Computed values

B2Cs2LaLiO6 (Pbcm) | r²SCAN | calculated band gap 5.0 eV
IrNi4Pd3 (I4/mmm) | r²SCAN | Vzz at the Ni nucleus -3.81 ×10²¹ V/m² | nickel electric field gradient (EFG) asymmetry parameter 0.26 | magnitude of CQ(Ni) 14.9 MHz | highest ν_NQR(Ni) 7.55 MHz
Cl6InKRb2 (P21/c) | r²SCAN+rVV10 | Vzz at the Rb nucleus -1.80 ×10²¹ V/m² | rubidium electric field gradient (EFG) asymmetry parameter 0.11 | magnitude of CQ(Rb) 5.81 MHz | highest ν_NQR(Rb) 2.91 MHz | Vzz at the K nucleus 0.40 ×10²¹ V/m² | potassium electric field gradient (EFG) asymmetry parameter 0.52
AgCa2Sn2 (C2/m) | r²SCAN | magnetic moment per atom 0.0 μB/atom
γ′-AlNi3 (Pm-3m), +0.8% biaxial strain parallel to (001) | MACE-MPA-0 (machine-learned potential) | cell volume per atom 11 Å^3/atom
CsGeS5Ta (P-1) | r²SCAN+rVV10 | Vzz at the Cs nucleus 4.34 ×10²¹ V/m² | cesium electric field gradient (EFG) asymmetry parameter 0.74 | magnitude of CQ(Cs) 0.360 MHz | highest ν_NQR(Cs) 0.073 MHz | Vzz at the Ge nucleus 5.67 ×10²¹ V/m² | germanium electric field gradient (EFG) asymmetry parameter 0.60
HfN2Sc(10-14) surface (R-3m) | the study of adsorption in HSE06+D4 (starting from r²SCAN's structures) | hydrogen adsorption energy E_ads at the HSE06-D4 level -0.27 eV
TaMn2Co3 (Cmmm), (010) surface, 6.2 Å film | r²SCAN (remark: doubtful) | surface energy σ 2.8 J/m²
CoSb6Zn (C2/m) | r²SCAN+rVV10 | Drude plasma energy ħΩ_p 2.61 eV | rms Fermi velocity ⟨v_F²⟩^(1/2) 4.25 ×10⁵ m/s | resistivity–mean free path product (ρλ) 33.0 ×10⁻¹⁶ Ω m² | smallest principal plasma frequency 1.97 eV | maximum plasma frequency 3.21 eV | product of resistivity and electron mean free path along the most favourable axis 22.5 ×10⁻¹⁶ Ω m²
BiO3Tb (R3c) | a thermal average over PBEsol's bands (fitted to HSE06's) | electron conductivity mass m*c from the HSE06 band structure 0.723 mₑ
CsF6InTl2 (R-3m) | r²SCAN | in-plane (ab) electron effective mass 0.69 mₑ | electron mass parallel to the c-axis 0.83 mₑ
LuxY1−xVO3 (x = 0.5) (Pnma), configurationally random alloy | r²SCAN+U | enthalpy of mixing 1.5 meV/atom | interaction parameter of mixing Ω_mix 0.029 eV per shared site | net spin magnetization 0.40 μB/atom | density 6.90 g/cm^3 | departure of the cell volume from Vegard's law (positive if larger) 0.0 %
IrNaS2 (R-3m) | vdW-DF3-opt1 | formation energy per atom -0.8 eV atom⁻¹
Ag2Br9CaRb3 (P-3m1) | r²SCAN+rVV10 | absorption cross section per unit volume of a small sphere in water from 400 to 700 nm 7.9 μm²/μm³ | absorption cross section per unit volume of a small sphere in water from 700 to 1350 nm 22 μm²/μm³
amorphous Ta1O1.82N0.45 on Ga2AsP | r²SCAN (remark: a learned potential made the glass; this method failed its lab check) | insulator density 7.367 g/cm^3 | insulator's high-frequency relative permittivity ε∞ 4.704
Ra2NbF8 (Cm) | r²SCAN | magnetic transition temperature from mean-field theory (MFT) 34 K | Weiss temperature θW -34 K | magnon band width 18 meV | maximum spin wave speed c_max 11 km/s